First-principles data

| Compound | Symmetry | Functional | Volume-normalised absorption cross-section of a small spherical particle in water over 400–700 nm [μm²/μm³] | Volume-normalised absorption cross-section of a small spherical particle in water over 700–1350 nm [μm²/μm³] |
|---|---|---|---|---|
| tetragonal Ni$_8$Ru | No. 139 | r2SCAN meta-GGA | 11 | 3.0 |
| tetragonal Sr$_2$AuGa$_3$Ge$_4$ | No. 115 | r2SCAN meta-GGA | 13 | 5.0 |
| HfNb2Mo8 | C2/m | r2SCAN meta-GGA | 10 | 3.7 |
| cubic MnNiPdGa | No. 216 | r2SCAN meta-GGA | 22 | 8.0 |
| tetragonal Ca$_2$Pt$_4$AlSi$_3$ | No. 115 | r2SCAN meta-GGA | 28 | 5.2 |
| orthorhombic ScWB$_4$ | No. 71 | r2SCAN meta-GGA | 16 | 6.8 |
| orthorhombic ordered Ni$_2$Sb$_{0.5}$As$_{0.5}$ | No. 74 | r2SCAN meta-GGA | 18 | 5.1 |
| hexagonal Ta$_4$GeB$_2$As | No. 187 | r2SCAN meta-GGA | 13 | 4.4 |
| hexagonal MgTi$_4$AlN$_2$ | No. 187 | r2SCAN meta-GGA | 16 | 6.3 |
| rhombohedral Ba$_2$Pd$_2$Al | No. 166 | r2SCAN+rVV10 | 30 | 7.6 |
| RhIrPt2 | I-4m2 | r2SCAN meta-GGA | 7.5 | 1.5 |
| monoclinic MgAu$_8$Zn$_2$ | No. 12 | r2SCAN meta-GGA | 23 | 2.0 |